Calculated properties

Calculations on SrAg4 intermetallic in I4/mmm with r²SCAN yield an energy above the ground-state hull of 70 meV per atom, an atomisation energy per atom of 2.79 eV per atom, an electronic density of states at the Fermi level N(E_F) of 0.39 per eV per atom, a Sommerfeld parameter γ from the bare DOS at E_F of 4.55 mJ/(mol K²) and a density of 7.46 g/cm3.

With r²SCAN, we obtain for the manganese rhodium arsenide MnRh2As in Immm an energy above the ground-state hull of 105 meV per atom, an atomisation energy per atom of 4.65 eV per atom, an electronic density of states at the Fermi level N(E_F) of 0.33 per eV per atom, a Sommerfeld parameter γ from the bare DOS at E_F of 3.12 mJ/(mol K²) and a density of 9.86 g/cm3.

Calculations on the lithium protactinium oxide Li6PaO6 in R-3m with r²SCAN yield an energy above the ground-state hull of 17 meV per atom, an atomisation energy per atom of 4.99 eV per atom, an electronic density of states at the Fermi level N(E_F) of 0.20 per eV per atom, a Sommerfeld parameter γ from the bare DOS at E_F of 6.1 mJ/(mol K²), a density of 4.02 g/cm3 and a ΔH_f (incl. SOC) of -2.486 eV per atom.

Calculations on the lanthanum magnesium antimonide La2Mg2Sb3 in C2/m with r2SCAN+rVV10 yield an energy above the ground-state hull of 50 meV per atom, an atomisation energy per atom of 3.92 eV per atom, an electronic density of states at the Fermi level N(E_F) of 0.59 per eV per atom, a Sommerfeld parameter γ from the bare DOS at E_F of 9.66 mJ/(mol K²), a density of 5.54 g/cm3 and a ΔH_f (incl. SOC) of -0.996 eV per atom.

With r²SCAN, we obtain for La3Zn2In3 intermetallic in Cmcm an energy above the ground-state hull of 32 meV per atom, an atomisation energy per atom of 3.32 eV per atom, an electronic density of states at the Fermi level N(E_F) of 0.41 per eV per atom, a Sommerfeld parameter γ from the bare DOS at E_F of 7.76 mJ/(mol K²) and a density of 6.82 g/cm3.

Calculations on K2CeThSe4 in P2/m with r2SCAN+rVV10 yield an energy above the ground-state hull of 35 meV per atom, an atomisation energy per atom of 4.82 eV per atom, an electronic density of states at the Fermi level N(E_F) of 0.65 per eV per atom, a Sommerfeld parameter γ from the bare DOS at E_F of 12.16 mJ/(mol K²), a density of 5.22 g/cm3 and a ΔH_f (incl. SOC) of -1.895 eV per atom.

Calculations on Sc2AsSe in P63/mmc with r²SCAN yield an energy above the ground-state hull of 0.0 meV per atom, an atomisation energy per atom of 5.13 eV per atom, an electronic density of states at the Fermi level N(E_F) of 0.53 per eV per atom, a Sommerfeld parameter γ from the bare DOS at E_F of 5.04 mJ/(mol K²) and a density of 4.91 g/cm3.

Calculations on Nb2W2Mo3 intermetallic in C2/m with r²SCAN yield an energy above the ground-state hull of 31 meV per atom, an atomisation energy per atom of 6.60 eV per atom, an electronic density of states at the Fermi level N(E_F) of 0.46 per eV per atom, a Sommerfeld parameter γ from the bare DOS at E_F of 7.63 mJ/(mol K²), a density of 12.25 g/cm3 and a ΔH_f (incl. SOC) of -0.069 eV per atom.

With r²SCAN, we obtain for Sc4Ru2PtSn intermetallic in R-3m an energy above the ground-state hull of 76 meV per atom, an atomisation energy per atom of 5.49 eV per atom, an electronic density of states at the Fermi level N(E_F) of 0.38 per eV per atom, a Sommerfeld parameter γ from the bare DOS at E_F of 7.28 mJ/(mol K²), a density of 8.06 g/cm3 and a ΔH_f (incl. SOC) of -0.782 eV per atom.

With r2SCAN+rVV10, we obtain for Ba8Pt3Cu intermetallic in R-3m an energy above the ground-state hull of 40 meV per atom, an atomisation energy per atom of 3.84 eV per atom, an electronic density of states at the Fermi level N(E_F) of 0.69 per eV per atom, a Sommerfeld parameter γ from the bare DOS at E_F of 19.6 mJ/(mol K²), a density of 5.37 g/cm3 and a ΔH_f (incl. SOC) of -0.448 eV per atom.

Calculations on the calcium lanthanum yttrium antimonide CaLa2YSb4 in P2/m with r2SCAN+rVV10 yield an energy above the ground-state hull of 66 meV per atom, an atomisation energy per atom of 4.59 eV per atom, an electronic density of states at the Fermi level N(E_F) of 0.50 per eV per atom, a Sommerfeld parameter γ from the bare DOS at E_F of 9.36 mJ/(mol K²), a density of 5.66 g/cm3 and a ΔH_f (incl. SOC) of -1.327 eV per atom.

Calculations on the yttrium nickel arsenide YNiAs2 in P4/nmm with r²SCAN yield an energy above the ground-state hull of 97 meV per atom, an atomisation energy per atom of 4.59 eV per atom, an electronic density of states at the Fermi level N(E_F) of 0.77 per eV per atom, a Sommerfeld parameter γ from the bare DOS at E_F of 7.28 mJ/(mol K²) and a density of 6.76 g/cm3.